## SbGa2AlN4 (P3m1)
PET-OMAD-S (machine-learned potential) results
cell volume V (Z = 1): 100.3 Å³

## WTiSi3C5 (P3m1)
LAK results
unit cell volume (10 atoms): 116.0 Å³
volume per atom: 11.60 Å³